{"formula": "Ca4Al2Si2O11", "sg": "C2", "case": "(100) surface, ending in Ca over half a plane of O and O, from the bulk band edges", "xc": "HSE06", "surface ionisation energy [eV]": 6.61}
{"formula": "LuAG (Lu3Al5O12)", "case": "(100) surface plane, outermost layer a half-occupied layer of LuAl, subsurface 2 O, from the bulk band edges", "xc": "r2SCAN", "surface ionisation energy [eV]": 6.91}
{"formula": "AgZn2GaO4 (101)", "sg": "I-42m, #121", "xc": "r2SCAN", "surface ionisation energy [eV]": 5.86}
{"formula": "Al2Se5", "sg": "C2/m, #12", "case": "ultrathin sheet, 1 layer", "xc": "HSE06+D3", "surface ionisation energy [eV]": 6.00}